Simulation summary

crystal, space group, theory, result
δ-AlO(OH), No. 31, AM05, volume of the unit cell 56.24 Å³; number of atoms in the cell 8
magnesium zinc fluoride MgZn2F6, No. 162, r2SCAN, unit-cell volume 99.76 Å³; number of formula units Z 1
InSbO4, Cmmm, LDA, cell volume 148.8 Å³; number of atoms in the cell 12
chromium manganese cobalt silicide CrMn4Co10Si5, No. 166, PBE, "cell volume V (hexagonal axes, 60 atoms) 668.4 Å³; volume per atom 11.14 Å³"
CuAlTeS, Cc, r2SCAN, unit-cell volume 359.4 Å³; number of atoms in the cell 16; volume per atom 22.46 Å³
potassium sodium aluminum fluoride K2NaAlF6, No. 225, PBEsol, volume of the conventional unit cell 535.6 Å³; number of atoms in the cell 40; volume per atom 13.39 Å³
Hf3TiC2N2, No. 99, r2SCAN, unit-cell volume 92.80 Å³; number of atoms in the cell 8
Zn2Cr5(PO4)6, No. 2, r²SCAN+rVV10, cell volume V 398.5 Å³; number of formula units Z 1